First-principles data

formula; symmetry; functional; position of the strongest infrared absorption band [cm^-1]; integrated molar absorption coefficient of the strongest IR band [km/mol]; combined IR intensity of all vibrational modes [km/mol]; maximum polar-mode LO frequency ωLO [cm^-1]; observed
α-P3N5; C2/c; r²SCAN; 1406; 1895; 14210; 1537; -
BiGeF7; P21; r²SCAN; 572; 455; 3465; 675; -
Co(SO4)F; P-1; r2SCAN+U and HSE06; 1105; 1886; 7544; 1253; -
scheelite-type calcium molybdate; -; r²SCAN; 797; 2107; 4529; 916; -
Ca2ZnSb2; Cmc21; r2SCAN+rVV10 and r2SCAN; 170; 378; 1410; 246; -
zinc oxide; P3m1; r²SCAN; 395; 661; 1011; 564; ZnO (wurtzite, P63mc): zone-centre LO phonon 574 cm⁻¹ (A1, bulk sample, Raman spectroscopy)
BaNiIrO6; P312; r2SCAN+U and HSE06; 514; 4292; 7575; 681; -
Bi3FeO7; P21; r2SCAN+U and PBEsol+U; 215; 1160; 11620; 640; -
Aurivillius-phase strontium bismuth tantalate; Cmc21; r²SCAN; 188; 3112; 21468; 922; -
magnesium perchlorate; P21/c; r²SCAN; 1053; 1336; 5478; 1291; -
B2CS; I-42d; r²SCAN; 967; 1226; 2424; 1064; -
Sr3Cr(BO3)3; R-3; r2SCAN+U and HSE06; 1189; 4120; 12658; 1346; -
InVSbF6; P3; r2SCAN+U+rVV10 and HSE06; 380; 1058; 2800; 512; -
Ag2S3; Fdd2; r2SCAN+rVV10 and r2SCAN; 422; 149; 415; 446; -
ZnGa2Te2S2; P1; r2SCAN+rVV10 and r2SCAN; 317; 424; 1967; 362; -
Ca8PtN4; F-43m; r²SCAN; 324; 9034; 12461; 448; -
Zn2GaPN4; I-4; r²SCAN; 855; 2300; 7882; 971; -
In2TeS5; P1; r2SCAN+rVV10 and r2SCAN; 280; 452; 3168; 380; -
SrZnSnSe4; Ama2; r2SCAN+rVV10 and r2SCAN; 235; 226; 1212; 274; -
Cs2MgCl4; Pnma; r2SCAN+rVV10 and r2SCAN; 384; 194; 862; 409; -
SrCa3Mn2O8; P4mm; r2SCAN+U and HSE06; 344; 3682; 19191; 836; -
CoTeO4; P21/c; r2SCAN+U and HSE06; 638; 627; 4084; 763; -
La2YScSe6; P21/c; r2SCAN+rVV10 and r2SCAN; 155; 710; 4313; 277; -
MgHgS2; Pna21; r²SCAN; 317; 226; 1454; 391; -
SrCrSi4O10; P4/ncc; r2SCAN+U and HSE06; 1005; 2425; 12143; 1286; -
Cu2Al2TeS3; C2; r²SCAN; 426; 772; 2641; 469; -
Sr2Cu3O4Cl2; I4/mmm; PBEsol+U; 472; 1878; 4819; 646; -
Ba2SrBi2; Cmc21; r2SCAN+rVV10 and r2SCAN; 81; 162; 606; 148; -
lithium hydrazinium fluoroberyllate; Pna21; r²SCAN; 3247; 555; 5988; 3510; -